Simulation summary

According to r²SCAN, SnGe4Si7 [Cm] has a volume of the unit cell of 528.2 Å³ and a number of atoms in the cell of 24.
At the DFT-LDA level, In6P3As2Sb [P3m1] shows a volume of the unit cell of 321.4 Å³ and a number of atoms in the cell of 12.
According to r²SCAN+rVV10, C15H21BrO [P21] has a volume of the unit cell of 630.8 Å³, a number of formula units Z of 2 and a volume per atom of 8.300 Å³.
According to r²SCAN, antifluorite Li2S [Fm-3m] has a volume of the unit cell of 183.7 Å³ and a number of formula units Z of 4.
According to PET-OMat-S (machine-learned potential), Ca4SbBr5 [C2/m] has a volume of the unit cell (20 atoms) of 693.6 Å³.
According to GGA-PBE, baddeleyite-type titania [P21/c] has a volume of the unit cell of 119.6 Å³ and a number of atoms in the cell of 12.
According to HSE, ordered In0.8Al0.2P [I-4m2] has a volume of the unit cell of 491.0 Å³ and a number of atoms in the cell of 20.
At the SevenNet-0 (machine-learned potential) level, Sn2Ge3Si7 [P3m1] shows a volume of the unit cell (Z = 1) of 279.8 Å³ and a volume per atom of 23.31 Å³.
According to r²SCAN, CaNi2GeAs [I4mm] has a volume of the unit cell of 162.5 Å³, a number of atoms in the cell of 10 and a volume per atom of 16.25 Å³.
According to r²SCAN, NaEuVO4 [Cmcm] has a volume of the unit cell (28 atoms) of 414.7 Å³.
According to GGA-PBEsol, Ti8P2Sb5As [Fmm2] has a volume of the unit cell of 1234 Å³, a number of formula units Z of 4 and a volume per atom of 19.28 Å³.
According to r²SCAN+rVV10, NaSrSc2Zn6 [R3m] has a volume of the unit cell (hexagonal axes, 30 atoms) of 661.8 Å³.
According to PET-OMat-S (machine-learned potential), ordered Cs0.25Rb0.25Li0.5Br0.5Cl0.5 [Amm2] has a volume of the unit cell (16 atoms) of 511.3 Å³.
At the r²SCAN+rVV10 level, Cs2TlAs3P4 [Pnma] shows a volume of the unit cell of 1234 Å³ and a number of atoms in the cell of 40.
At the GGA-PBEsol level, Ti6Si2B [P-62m] shows a volume of the unit cell of 128.5 Å³ and a number of formula units Z of 1.
At the r²SCAN level, ordered Mg0.4Hg0.4Zn0.2Se [R3m] shows a volume of the unit cell (hexagonal axes) of 805.6 Å³ and a number of atoms in the cell of 30.
According to r²SCAN, MgZnSc4Se8 [F-43m] has a volume of the unit cell of 1365 Å³ and a number of formula units Z of 4.
At the GGA-PBE level, Ce2O2Te [I4/mmm] shows a volume of the unit cell (10 atoms) of 210.8 Å³.
At the r²SCAN level, Mn2C [Pnnm] shows a volume of the unit cell of 63.70 Å³ and a number of formula units Z of 2.
According to HSE, MgHgSn2O6 [R3] has a volume of the unit cell (hexagonal axes) of 368.5 Å³, a number of formula units Z of 3 and a volume per atom of 12.28 Å³.
According to GGA-PBEsol, Mg5Hg [P2/m] has a volume of the unit cell of 260.6 Å³ and a number of atoms in the cell of 12.
At the r²SCAN level, Ni6GaAl5 [Cmmm] shows a volume of the unit cell (24 atoms) of 282.2 Å³.
At the r²SCAN+rVV10 level, KBr2Cl [Pnma] shows a volume of the unit cell of 480.5 Å³ and a number of formula units Z of 4.
According to r²SCAN, 3R-tantalum carbosulfide [R-3m] has a volume of the unit cell (hexagonal axes, 15 atoms) of 244.9 Å³.